First-principles data

Compound; Symmetry; Method; σ_abs/V for a small spherical nanoparticle in water at λ = 400–700 nm [μm²/μm³]; σ_abs/V for a small spherical nanoparticle in water at λ = 700–1350 nm [μm²/μm³]
CaMgZn; P4/nmm; DFT (r2SCAN); 30; 3.5
Cr7Ta6; R-3m; DFT (r2SCAN); 8.6; 3.1
AlCsSi; P4/nmm; r2SCAN+rVV10; 6.3; 3.3
Ag3La2Mg; P-3m1; DFT (r2SCAN); 28; 6.2
CsCl-type TcTi; -; DFT (r2SCAN); 9.0; 6.5
HfIr6Y5; Cmmm; DFT (r2SCAN); 22; 4.8
IrRh2Y3; P4/mmm; DFT (r2SCAN); 24; 5.2
Sc3PtAuIn3; P-6; DFT (r2SCAN); 17; 4.1